Computed values

r²SCAN run on Ag3SnBr2F6 in #12 finished: net spin moment (with spin-orbit coupling) = 0.80 μB per formula unit
r2SCAN+U run on Li4Ni3Sb(PO4)4 in #6 finished: net spin moment (with spin-orbit coupling) = 1.00 μB per formula unit
r²SCAN run on Ag2AuF3 in #12 finished: net spin moment (with spin-orbit coupling) = 0.65 μB per formula unit
r²SCAN run on Rb8Tl11 in R-3c finished: net spin moment (with spin-orbit coupling) = 0.01 μB per formula unit
r²SCAN run on Y5Bi in #65 finished: net spin moment (with spin-orbit coupling) = 0.95 μB per formula unit
r²SCAN run on Sc5Sb3N in P63/mcm finished: net spin moment (with spin-orbit coupling) = 1.31 μB per formula unit
r²SCAN run on Sc5GeSb2 in Pnma finished: net spin moment (with spin-orbit coupling) = 1.39 μB per formula unit
r²SCAN run on SrLaSn2 in #26 finished: net spin moment (with spin-orbit coupling) = 0.40 μB per formula unit
r²SCAN run on GeTa3(PO4)6 in #146 finished: net spin moment (with spin-orbit coupling) = 0.92 μB per formula unit
r²SCAN run on Sc6AgTe2 in P-62m finished: net spin moment (with spin-orbit coupling) = 0.11 μB per formula unit
r²SCAN run on Ba6In2Sn in Immm finished: net spin moment (with spin-orbit coupling) = 0.48 μB per formula unit
r²SCAN run on Pd3Pt4Al in I4/mmm finished: net spin moment (with spin-orbit coupling) = 0.00 μB per formula unit
r2SCAN+rVV10 run on Ba4SbS2 in #63 finished: net spin moment (with spin-orbit coupling) = 0.98 μB per formula unit
r²SCAN run on L12 Mn3Sb in #221 finished: net spin moment (with spin-orbit coupling) = 3.18 μB per formula unit
r²SCAN run on Sc3CBi in #65 finished: net spin moment (with spin-orbit coupling) = 0.27 μB per formula unit
r2SCAN+rVV10 run on Rb5N2I4 in #10 finished: net spin moment (with spin-orbit coupling) = 1.00 μB per formula unit
r2SCAN+U run on Ba4SrU3O12 in #5 finished: net spin moment (with spin-orbit coupling) = 3.78 μB per formula unit
r²SCAN run on V7W2Mo2 in C2/m finished: net spin moment (with spin-orbit coupling) = 1.53 μB per formula unit
r2SCAN+rVV10 run on Ca6Bi3O in #36 finished: net spin moment (with spin-orbit coupling) = 0.66 μB per formula unit
r²SCAN run on La6SnGe in #123 finished: net spin moment (with spin-orbit coupling) = 1.24 μB per formula unit
r²SCAN run on BaSr4Ir in #15 finished: net spin moment (with spin-orbit coupling) = 0.21 μB per formula unit
r2SCAN+U run on Na9U3Si4O20F2 in #10 finished: net spin moment (with spin-orbit coupling) = 0.93 μB per formula unit
r2SCAN+rVV10 run on La7ReBr12 in #148 finished: net spin moment (with spin-orbit coupling) = 2.23 μB per formula unit
r2SCAN+rVV10 run on Na2U3S8 in #12 finished: net spin moment (with spin-orbit coupling) = 1.85 μB per formula unit